When amorphous Si35Sr24Ti22Al19 oxide is calculated with r²SCAN+rVV10 (remark: a learned potential made the glass), the electronic contribution to the dielectric constant is 2.93 and the total static dielectric constant is 9.83.

When melt-quenched amorphous Ge–Se–S (11 at.% Ge, 81 at.% Se and 8 at.% S) is calculated with r²SCAN+rVV10 (remark: a learned potential made the glass), the electronic contribution to the dielectric constant is 6.48 and the total static dielectric constant is 7.82.

When melt-quenched amorphous Ge–Se (34 at.% Ge and 66 at.% Se) is calculated with r²SCAN+rVV10 (remark: a learned potential made the glass), the electronic contribution to the dielectric constant is 6.42 and the total static dielectric constant is 8.98.

We ran r²SCAN+rVV10 on melt-quenched amorphous InMgOx (In:Mg = 91:9) (remark: a learned potential made the glass) and found that its electronic contribution to the dielectric constant is 4.46 and its total static dielectric constant is 16.4.

We ran r²SCAN+rVV10 on amorphous Ge33As17Te50 (remark: a learned potential made the glass) and found that its electronic contribution to the dielectric constant is 15.9 and its total static dielectric constant is 31.8.

We ran r²SCAN+rVV10 on melt-quenched amorphous Si-Zr-O-N (cation ratio Si:Zr = 89:11, N/(N+O) = 0.2) (remark: a learned potential made the glass) and found that its electronic contribution to the dielectric constant is 2.80 and its total static dielectric constant is 6.27.

When melt-quenched amorphous TiAlLaOx (Ti:Al:La = 63:20:17) is calculated with r²SCAN+rVV10 (remark: a learned potential made the glass), the electronic contribution to the dielectric constant is 4.71 and the total static dielectric constant is 24.9.

When melt-quenched amorphous Si-Ca-Al-O-N (cation ratio Si:Ca:Al = 65:24:11, N/(N+O) = 0.37) is calculated with r²SCAN+rVV10 (remark: a learned potential made the glass), the electronic contribution to the dielectric constant is 3.10 and the total static dielectric constant is 8.46.

When melt-quenched amorphous Si-Sr-O-N (cation ratio Si:Sr = 91:9, N/(N+O) = 0.67) is calculated with r²SCAN+rVV10 (remark: a learned potential made the glass), the electronic contribution to the dielectric constant is 3.54 and the total static dielectric constant is 8.36.

We ran r²SCAN+rVV10 on melt-quenched amorphous Si-Al-O-N (cation ratio Si:Al = 58:42, N/(N+O) = 0.55) (remark: a learned potential made the glass) and found that its electronic contribution to the dielectric constant is 3.39 and its total static dielectric constant is 7.98.

We ran r²SCAN+rVV10 on amorphous Si65La18Ti11Zr6 oxide (remark: a learned potential made the glass) and found that its electronic contribution to the dielectric constant is 2.90 and its total static dielectric constant is 9.15.

When melt-quenched amorphous AlPSiBOx (Al:P:Si:B = 32:23:23:22) is calculated with r²SCAN+rVV10 (remark: a learned potential made the glass), the electronic contribution to the dielectric constant is 2.25 and the total static dielectric constant is 4.65.